Computed values

At the DFT-r2SCAN level, Ba3WInP4 (P21/c) shows a volume of 31 A^3/atom.
According to r²SCAN+U, Ga4Cr2O9 (No. 165) has an electron band mass of 6.40 m_0.